First-principles data

## Ba₆N₂Te₃ (R3̄c)
r²SCAN+rVV10 results
heat capacity at 50 K and constant volume: 147 J/(mol K)
heat capacity at 100 K and constant volume: 213 J/(mol K)
heat capacity at 200 K and constant volume: 253 J/(mol K)
heat capacity at 298 K and constant volume: 264 J/(mol K)
heat capacity at 600 K and constant volume: 272 J/(mol K)
heat capacity at 1000 K and constant volume: 273 J/(mol K)

## BaAg2SnS4 (I222)
r²SCAN results
heat capacity at 50 K and constant volume: 84.0 J/(mol K)
heat capacity at 100 K and constant volume: 133.6 J/(mol K)
heat capacity at 200 K and constant volume: 173.6 J/(mol K)
heat capacity at 298 K and constant volume: 186.4 J/(mol K)
heat capacity at 600 K and constant volume: 196.0 J/(mol K)
heat capacity at 1000 K and constant volume: 198.4 J/(mol K)

## Mg₁₄ZnNiO₁₆ (Pmmm)
r²SCAN+U results
heat capacity at 50 K and constant volume: 19 J/(mol K)
heat capacity at 100 K and constant volume: 144 J/(mol K)
heat capacity at 200 K and constant volume: 438 J/(mol K)
heat capacity at 298 K and constant volume: 595 J/(mol K)
heat capacity at 600 K and constant volume: 739 J/(mol K)
heat capacity at 1000 K and constant volume: 774 J/(mol K)

## TiPtGa (P6₃/mmc)
r²SCAN results
heat capacity at 50 K and constant volume: 23.7 J/(mol K)
heat capacity at 100 K and constant volume: 49.2 J/(mol K)
heat capacity at 200 K and constant volume: 66.3 J/(mol K)
heat capacity at 298 K and constant volume: 70.8 J/(mol K)
heat capacity at 600 K and constant volume: 73.8 J/(mol K)
heat capacity at 1000 K and constant volume: 74.4 J/(mol K)